Within r²SCAN, CoSiTi2VZn (Pmmn) (remark: the magnetic order is undecided) is found to have a magnetic moment of 0.00 μB per formula unit. Within WC, strontium cobalt tungstate (Sr2CoWO6) (Fm-3m) (remark: another spin order may be lower) is found to have a magnetic moment of 2.99 μB per formula unit. Within HSEsol, NaCaBr5 (Pnma) is found to have a magnetic moment of 0.00 μB per formula unit. Within HSE06+D3, CdI4V (C2/m) (remark: other calculations of this phase find no net moment) is found to have a magnetic moment of 3.0 μB per formula unit.